Simulation summary

When Al2PSb [R-3m] is calculated with DFT-PBEsol, the unit cell volume (hexagonal axes) is 231.9 Å³, the number of atoms in the cell is 12 and the volume per atom is 19.33 Å³.
We ran SevenNet-l3i5 (machine-learned potential) on Ni3Sn-type LaAl3 and found that its unit cell volume is 178.7 Å³, its number of formula units Z is 2 and its volume per atom is 22.34 Å³.
When K2CdGeSe3S [Cmm2] is calculated with DFT-HSE06, the unit cell volume (32 atoms) is 883.9 Å³.
When Ti2GeC MAX phase [P63/mmc] is calculated with vdW-DF-cx, the unit cell volume is 104.6 Å³, the number of atoms in the cell is 8 and the volume per atom is 13.08 Å³.
We ran DFT-r2SCAN on SrMg2Au4Al [R-3m] and found that its unit cell volume (hexagonal axes) is 496.6 Å³ and its number of atoms in the cell is 24.
When SrSnS2 [R-3m] is calculated with vdW-DF2, the unit cell volume (hexagonal axes) is 343.7 Å³ and the number of formula units Z is 3.
We ran MACE-MPA-0 (machine-learned potential) on Cu2OSe [P-6m2] and found that its unit cell volume (12 atoms) is 190.4 Å³.
We ran PET-OMat-S (machine-learned potential) on Pt8GeSi7 [Pm] and found that its unit cell volume is 248.0 Å³, its number of formula units Z is 1 and its volume per atom is 15.50 Å³.
We ran DFT-r2SCAN on YAl2Si2 [P-3m1] and found that its unit cell volume (Z = 1) is 100.1 Å³ and its volume per atom is 20.02 Å³.
We ran PBEsol+D3(BJ) on bcc Mg and found that its unit cell volume (2 atoms) is 42.36 Å³.
When TaSbV2O10 [P4] is calculated with DFT-PBE, the unit cell volume is 185.6 Å³, the number of formula units Z is 1 and the volume per atom is 13.25 Å³.
When CaPdAl6 [P4/mmm] is calculated with vdW-DF-cx, the unit cell volume (8 atoms) is 154.0 Å³.
We ran rev-vdW-DF2 on Bi4Te5Se [P2/m] and found that its unit cell volume is 339.4 Å³, its number of formula units Z is 1 and its volume per atom is 33.94 Å³.
When MgZn3S2Se2 [Fmm2] is calculated with DFT-r2SCAN, the unit cell volume is 701.1 Å³ and the number of formula units Z is 4.
When TiCo6Al6 [P6/mmm] is calculated with DFT-PBEsol, the unit cell volume is 162.5 Å³ and the number of formula units Z is 1.
When La3Zn2Sn2 [Immm] is calculated with DFT-r2SCAN, the unit cell volume is 401.6 Å³, the number of formula units Z is 2 and the volume per atom is 28.69 Å³.
We ran DFT-r2SCAN on SiGe [P3m1] and found that its unit cell volume is 170.4 Å³, its number of formula units Z is 4 and its volume per atom is 21.30 Å³.
We ran DFT-PBEsol on ZrSn [Cmcm] and found that its unit cell volume is 179.0 Å³ and its number of formula units Z is 4.
We ran PET-OMat-S (machine-learned potential) on CaPd2Si2 [I4/mmm] and found that its unit cell volume (10 atoms) is 176.6 Å³.
We ran DFT-r2SCAN on Cs12Ag5BiCuTa5Te24 [F222] and found that its unit cell volume is 8095 Å³, its number of atoms in the cell is 192 and its volume per atom is 42.16 Å³.
We ran DFT-r2SCAN on In3AlS6 [R3] and found that its unit cell volume (hexagonal axes) is 627.9 Å³ and its number of formula units Z is 3.
We ran r2SCAN+rVV10 on MgTaC2O5 [C2/m] and found that its unit cell volume (Z = 4) is 474.8 Å³.
We ran PET-MAD-S 1.6 (machine-learned potential) on Y2Rh4Al3Ga [Amm2] and found that its unit cell volume is 353.3 Å³ and its number of atoms in the cell is 20.
We ran rev-vdW-DF2 on Ta3MoSe8 [Imm2] and found that its unit cell volume is 521.6 Å³ and its number of atoms in the cell is 24.